Calculated properties

## PtGa2S4 (C2/m)
r2SCAN+rVV10 results
unit cell volume: 284.8 Å³
number of formula units Z: 2
volume per atom: 20.34 Å³

## gallium nitride (GaN) (P63/mmc)
vdW-DF3-opt1 results
unit cell volume: 38.94 Å³
number of formula units Z: 2

## indium ruthenium fluoride (InRuF6) (R-3)
r2SCAN results
unit cell volume (hexagonal axes, 24 atoms): 322.1 Å³

## V2Co9Pd (P4/mmm)
r2SCAN results
unit cell volume: 136.6 Å³
number of atoms in the cell: 12

## HfNb5Mo4 (P4/mmm)
r2SCAN results
unit cell volume: 173.2 Å³
number of formula units Z: 1
volume per atom: 17.32 Å³

## indium gallium aluminum nitride (InGaAl2N4) (I-42m)
LDA results
unit cell volume: 184.9 Å³
number of atoms in the cell: 16

## Li2TeBr6 (R-3)
HSE06+D3 results
unit cell volume (hexagonal axes, Z = 3): 767.6 Å³

## CsO4I (I41/amd)
SG4 results
unit cell volume (24 atoms): 550.9 Å³

## Ti2BC (Cmcm)
r2SCAN results
unit cell volume: 169.3 Å³
number of atoms in the cell: 16

## Cu2GeTeSe2 (Cmc21)
PBEsol results
unit cell volume (24 atoms): 545.6 Å³

## Te (Pm-3m)
PET-OMat-S (machine-learned potential) results
unit cell volume: 32.88 Å³
number of atoms in the cell: 1
volume per atom: 32.88 Å³

## scheelite-type HfGeO4
PET-OMAD-S (machine-learned potential) results
unit cell volume (24 atoms): 245.3 Å³

## RhIrO4 (P21/c)
PBEsol results
unit cell volume: 124.6 Å³
number of formula units Z: 2

## lithium vanadium sulfide (Li3VS4) (P-43m)
r2SCAN results
unit cell volume: 208.5 Å³
number of atoms in the cell: 8

## K2CeCuCl8 (P-1)
r2SCAN+U+rVV10 results
unit cell volume (12 atoms): 337.1 Å³

## chalcopyrite LiGaTe2
PBE+D3(BJ) results
unit cell volume (Z = 4): 463.7 Å³

## NbRuIr2 (P4/mmm)
SCAN results
unit cell volume (4 atoms): 57.24 Å³
volume per atom: 14.31 Å³

## fluorite CdF2 (Fm-3m)
r2SCAN+D3 results
unit cell volume: 155.2 Å³
number of atoms in the cell: 12

## cadmium chromium fluoride (CdCrF4) (I4/mcm)
r2SCAN+U results
unit cell volume: 304.6 Å³
number of atoms in the cell: 24

## Au-In compound Au3In2 (R-3m)
PET-MAD-S 1.6 (machine-learned potential) results
remark: doubtful: it relaxed to a cell whose proportions differ from the given one's by over 8%
unit cell volume (hexagonal axes, Z = 3): 328.9 Å³
volume per atom: 21.93 Å³

## VTaCN (P3m1)
PBE results
unit cell volume (Z = 1): 40.40 Å³
volume per atom: 10.10 Å³

## Np-Sn compound NpSn3 (P4/mmm)
PBEsol results
unit cell volume (Z = 1): 95.34 Å³

## Ca-Au-Ga compound CaAuGa (Pnma)
SevenNet-l3i5 (machine-learned potential) results
unit cell volume: 262.7 Å³
number of atoms in the cell: 12

## barium strontium platinum oxide (BaSrPt2O6) (P3m1)
SevenNet-l3i5 (machine-learned potential) results
unit cell volume: 158.1 Å³
number of formula units Z: 1